We ran r2SCAN on monoclinic In$_{2}$MgSrO$_{5}$ in P2$_{1}$/m, No. 11 and found that its cell volume (Z = 2) is 239.9 Å³.
When Pt6Ga2Al7 in R-3 is calculated with r2SCAN, the unit cell volume (hexagonal axes) is 721.4 Å³ and the number of formula units Z is 3.
When hexagonal TaBaS$_{3}$ in P6$_{3}$/mmc, No. 194 is calculated with r2SCAN, the cell volume V (Z = 2) is 236.8 Å³.
When monoclinic AgBSe$_{2}$ in C2/m, No. 12 is calculated with HISS, the cell volume (Z = 4) is 329.0 Å³.
We ran r2SCAN+U on tetragonal CrSr$_{2}$O$_{4}$ in I4/mmm, No. 139 and found that its volume of the unit cell is 364.3 Å³ and its number of formula units Z is 4.
When chalcopyrite CdGeAs$_{2}$ is calculated with N12, the unit-cell volume is 399.9 Å³ and the number of atoms in the cell is 16.
We ran r2SCAN on monoclinic ZnCuAs$_{2}$O$_{7}$ in P2$_{1}$/c, No. 14 and found that its unit cell volume (44 atoms) is 531.1 Å³.
We ran PBEsol on AgCd2GaS4 in I-42m and found that its unit cell volume (Z = 2) is 364.7 Å³ and its volume per atom is 22.79 Å³.